Computed values

Within r²SCAN+rVV10, VO(AsO4)·3H2O [#81] is found to have a total spin moment per formula unit of 0.00 μB. Within DFT-PBE, Cs3 Nb1 Te4 [#36] is found to have a total spin moment per formula unit of 0.00 μB. Al2 Co3 Ga1 In1 [#12] was studied in DFT-PBEsol (remark: another spin order may be lower), where its total spin moment per formula unit equals 0.86 μB. OsS2Cl12 [C2/m] was studied in rVV10 (remark: another spin order may be lower), where its total spin moment per formula unit equals 2.00 μB.